Calculated properties

At the DFT (LDA) level, Ti<sub>8</sub>In intermetallic (space group I4/mmm) shows a unit cell volume (Z = 2) of 297.5 Å³ and a volume per atom of 16.53 Å³.
According to r2SCAN+rVV10, ordered PbSi<sub>0.6</sub>Ge<sub>0.4</sub> (space group Cm) has a cell volume (20 atoms) of 597.0 Å³.
According to DFT (r2SCAN), BiPS<sub>4</sub> (space group Ibca) has a volume of the unit cell (Z = 16) of 2376 Å³ and a volume per atom of 24.75 Å³.
At the optB86b-vdW level, monoclinic ThC<sub>2</sub> shows a cell volume of 184.8 Å³ and a number of formula units Z of 4.
According to DFT-PBEsol, gallium aluminum arsenide (Ga<sub>3</sub>AlAs<sub>4</sub>) (space group R3m) has a unit cell volume (hexagonal axes) of 545.1 Å³ and a number of formula units Z of 3.
According to DFT (r2SCAN), Cu8Bi (space group C2/m) has a unit cell volume of 2006 Å³ and a number of formula units Z of 16.
At the PET-OMat-S (machine-learned potential) level, Hg<sub>3</sub>BeTe<sub>2</sub>S<sub>2</sub> (space group Cmm2) shows a cell volume (Z = 2) of 447.6 Å³.
According to DFT-PBEsol, gallium aluminum arsenide (GaAl<sub>2</sub>As<sub>3</sub>) (space group Pmn2<sub>1</sub>) has a volume of the unit cell (Z = 2) of 273.4 Å³.